Calculated properties

MgHgSe₂ (P-4m2, no. 115) | hybrid DFT (HSE06) | calculated band gap: 1.51 eV